First-principles data

According to DFT (LDA), tetragonal CsTlIBr [#123] has a volume of the unit cell (4 atoms) of 173.2 Å³ and a volume per atom of 43.30 Å³.
At the DFT-r2SCAN level, orthorhombic ScSn5 [#65] shows a unit cell volume of 307.4 Å³ and a number of formula units Z of 2.